Computed values

CuCoTe₄ in P2₁/c; r2SCAN+rVV10 (remark: the crystal is unstable); energy given off on taking up O2 4.23 eV per molecule
K3Au3Sb2 in R-3m; r2SCAN+rVV10; energy given off on taking up O2 5.47 eV per molecule; mass that the first step takes up as O2 2.2 %
ThPtAl in P6̄2m, species: O2; r²SCAN; energy given off on taking up O2 11.88 eV per molecule; mass that the first step takes up as O2 1.8 %
TcP₃ in P2₁/m; r²SCAN (remark: the crystal is unstable); energy given off on taking up O2 5.83 eV per molecule